{"formula": "wurtzite BeTe", "sg": "P63mc", "xc": "r²SCAN", "cell volume [Å³]": 90.81, "number of atoms in the cell": 4, "volume per atom [Å³]": 22.70}
{"formula": "Mg3Ta2N4", "sg": "Pmn21", "xc": "r²SCAN", "cell volume (Z = 8) [Å³]": 830.2}